Compound  Symmetry  Theory  Coherence fraction κC/κL at 300 K (HSE06, BTE) [%]  κph anisotropy ratio (max/min, 300 K, HSE06-BTE)  Smallest eigenvalue of the HSE06 κl tensor at 300 K [W m⁻¹ K⁻¹]  Mean ratio of phonon linewidth to phonon frequency at 300 K from the Boltzmann equation with HSE06 force constants [%]  Orientationally averaged κph at T = 300 K from the BTE with HSE06 force constants [W m⁻¹ K⁻¹]
ordered BeSe₀.₅S₀.₅  P4̄m2  Boltzmann equation in the hybrid HSE06  0.08  1.39  67.0  0.24  84.21